DFT results

Crystal; Space group; Functional; Result
HfV2S4Se2; P-3m1; vdW-DF; cell volume (Z = 1) 201.1 Å³
AuGaSe2; C2; DFT-r2SCAN; "volume of the conventional unit cell 193.4 Å³; number of atoms in the cell 8"
Pt5Au; P-62m; DFT-r2SCAN; "unit cell volume 94.43 Å³; number of formula units Z 1"
MgZnO2; P-1; MACE-MPA-0 (machine-learned potential); "conventional cell volume 158.6 Å³; number of formula units Z 4"
wurtzite MgTe; -; AM05; cell volume V (4 atoms) 135.3 Å³
Y3InS6; R3; DFT-r2SCAN; "cell volume (hexagonal axes) 739.2 Å³; number of atoms in the cell 30"
Sr11Eu3Sn3P12; R3; PBE+U; "volume of the unit cell (hexagonal axes) 2438 Å³; number of atoms in the cell 87; volume per atom 28.02 Å³"
LaCu4In; F-43m; DFT-HSE06; "cell volume 409.9 Å³; number of formula units Z 4"
Ni2IrGe3; Cmmm; DFT-r2SCAN; unit cell volume (Z = 4) 355.4 Å³
Ag3Au3Sn4Sb4; P-1; PET-MAD-S 1.6 (machine-learned potential); "unit cell volume 344.3 Å³; number of formula units Z 1"
NaP7; I41/acd; DFT-r2SCAN; "volume of the conventional unit cell 3063 Å³; number of formula units Z 16; volume per atom 23.93 Å³"
In2Ga2AsSb3; P3m1; PET-OMat-S (machine-learned potential); "unit-cell volume (8 atoms) 254.1 Å³; volume per atom 31.76 Å³"